{"formula": "TaGa₂Se₅", "sg": "No. 1", "xc": "r2SCAN+rVV10", "cell volume [Å³]": 1533, "number of atoms in the cell": 64}
{"formula": "VAg₂LiSe₄", "sg": "No. 121", "xc": "r2SCAN+rVV10", "cell volume [Å³]": 391.8, "number of formula units Z": 2, "volume per atom [Å³]": 24.49}
{"formula": "SnTiSr₂O₆", "sg": "No. 123", "xc": "r2SCAN", "cell volume [Å³]": 127.2, "number of formula units Z": 1}
{"formula": "SnCu₂Te₃", "sg": "No. 44", "xc": "r2SCAN+SOC", "cell volume (Z = 2) [Å³]": 345.0}
{"formula": "Sn₂Ir", "sg": "No. 225", "xc": "PBEsol", "cell volume (12 atoms) [Å³]": 255.8}
{"formula": "CdMg₃AsSe₂I", "sg": "No. 1", "xc": "HSE06", "cell volume [Å³]": 234.6, "number of atoms in the cell": 8, "volume per atom [Å³]": 29.33}
{"formula": "RuMoY₂B₄", "sg": "No. 31", "xc": "PBE", "cell volume (Z = 2) [Å³]": 205.8, "volume per atom [Å³]": 12.86}
{"formula": "V64RhAl31C32", "sg": "P-6m2", "xc": "PBEsol", "cell volume [Å³]": 1496, "number of formula units Z": 1}
{"formula": "YRbS₂", "sg": "No. 166", "xc": "r2SCAN", "cell volume (hexagonal axes) [Å³]": 328.9, "number of atoms in the cell": 12}
{"formula": "Zn₃HgS₄", "sg": "No. 215", "xc": "B3LYP+SOC", "cell volume [Å³]": 177.8, "number of formula units Z": 1}
{"formula": "germanium telluride", "sg": "No. 62", "xc": "PBE", "cell volume [Å³]": 221.7, "number of formula units Z": 4}
{"formula": "rock-salt LiCl", "sg": "Fm-3m", "xc": "PBE", "cell volume (8 atoms) [Å³]": 136.5}
{"formula": "selenium", "sg": "No. 136", "xc": "r2SCAN+rVV10", "remark": "doubtful: the k-mesh, or the interpolation on it, may be too coarse", "cell volume (4 atoms) [Å³]": 106.8}
{"formula": "MgCoCrS4", "sg": "Imma", "xc": "r2SCAN", "cell volume (Z = 4) [Å³]": 496.4}
{"formula": "Ba2Hf3O8", "sg": "C2/m", "xc": "r2SCANh", "cell volume [Å³]": 425.1, "number of formula units Z": 2, "volume per atom [Å³]": 16.35}
{"formula": "InBSF4", "sg": "F-43m", "xc": "r2SCAN", "cell volume (Z = 4) [Å³]": 350.3}